First-principles data

ZrNb3O8 (space group P-4m2)
functional: r²SCAN
spectral width of the transparent region above the lowest plasmon frequency: 1.94 eV
hyperbolic bandwidth: 0.99 eV
chroma in the L*a*b* color space: 44
lightness index L*: 62
a* value: 15
b* component in CIE L*a*b* color space: 41